Computed values

monoclinic HfO2 (space group P2_1/m) by r²SCAN+rVV10 => net magnetic moment 0.00 μB/atom
monoclinic AgZnPO4 (space group P2_1), missing O atom (V_O), lattice site 2a (0.23 0.17 0.68), host decomposition products as atomic reservoirs by r²SCAN with HSE06 band edges (remark: further charges may be stable) => formation energy with Fermi level in mid gap 3.20 eV
Ca4AgInN2 (space group Amm2) by r2SCAN => bulk modulus 49 GPa
monoclinic HgMoO4 (space group C2/c), +2.4% (100) biaxial strain, out-of-plane dimension fixed by HSE06 => calculated band gap 3.61 eV
CaCdGe (space group P-62m), electrons by HSE06 + SOC => Seebeck coefficient at 600 K (doping 1e+18 per cm³) -49 μV/K, Seebeck coefficient at 600 K (doping 1e+19 per cm³) -55 μV/K, Seebeck coefficient at 600 K (doping 1e+20 per cm³) -102 μV/K, Seebeck coefficient at 600 K (doping 1e+21 per cm³) -82 μV/K
monoclinic La5As2O10Cl (space group C2/m) by r2SCAN => electron density of states mass 1.1 m_e, effective density of conduction states at 300 K 2.7e+19 per cm³, distance to the next conduction band 0.35 eV, hole mass 6.1 m_e, hole density of states mass 8.3 m_e, effective density of valence states at 300 K 6e+20 per cm³
trigonal In2Te3 (space group P-3m1) by r²SCAN+rVV10 => wavelength (dip in reflectance) 400 nm, reflectance (dip in reflectance) 40 %
monoclinic Tl2Cr3Se6 (space group C2/m) by r2SCAN => nearest neighbours (Cr–Se) 2.52 Å, nearest neighbours (Tl–Se) 3.19 Å